Calculated properties

1. KCuP3O9 in P1: r2SCAN net moment per formula unit 1.00 μB
2. UHf4N6 in Cmcm: r2SCAN+rVV10 net moment per formula unit 0.00 μB
3. PdNbI6 in C2/m, no. 12: r2SCAN+rVV10 net moment per formula unit 0.00 μB
4. TaV2 in I4/mmm, no. 139: r2SCAN net moment per formula unit 0.00 μB